Simulation summary

formula & symmetry & case & functional & remark & result \\
\hline
As$_{2}$GeO$_{7}$ & No. 2 & - & r2SCAN meta-GGA & - & vibrational free energy (50 K) 82 meV/atom; vibrational free energy (100 K) 81 meV/atom; vibrational free energy (200 K) 73 meV/atom; vibrational free energy (298 K) 59 meV/atom; vibrational free energy (600 K) -16 meV/atom; vibrational free energy (1000 K) -170 meV/atom \\
Cl$_{6}$CsFeSb & No. 5 & - & r2SCAN+U+rVV10 & - & magnetisation 0.16 T \\
Cs2AsF5 & I4mm & - & DFT (PBEsol) & - & calculated band gap 4.66 eV \\
Sr2CaBi2 & P-3m1 & holes & r2SCAN + SOC & The undoped crystal's own electrons and holes change the coefficient by 10 μV/K or more up to 10¹⁸ per cm³ at 600 K and up to 10¹⁹ at 900 K, and the second set's often at heavier doping and lower temperature too. Those values hang on the gap, and on giving electrons and holes the same relaxation time. r2SCAN usually makes a gap too narrow. HSE06 gives these bands a gap of 0.32 eV & highest power factor over relaxation time (300 K) 4.5 ×10¹⁰ W/(m K² s); highest power factor over relaxation time (600 K) 12 ×10¹⁰ W/(m K² s); highest power factor over relaxation time (900 K) 19 ×10¹⁰ W/(m K² s) \\